Computed values

formula, symmetry, method, S_vib(50 K) [J/(mol K)], S_vib(100 K) [J/(mol K)], S_vib(200 K) [J/(mol K)], S_vib(298 K) [J/(mol K)], S_vib(600 K) [J/(mol K)], S_vib(1000 K) [J/(mol K)]
B2 Ca1 S4, No. 66, r2SCAN meta-GGA, 7.7, 34.3, 91.7, 139.3, 244.3, 329.0
Ba1 O8 P2 Sn1, No. 147, r2SCAN meta-GGA, 20, 66, 152, 224, 386, 526
MgHg2Se2S, Cmc21, r2SCAN+rVV10, 61.8, 118.8, 200.4, 255.0, 356.4, 432.6
Zr2RuPdBi2, I-42d, r2SCAN meta-GGA, 24.0, 79.2, 164.4, 220.2, 322.8, 398.4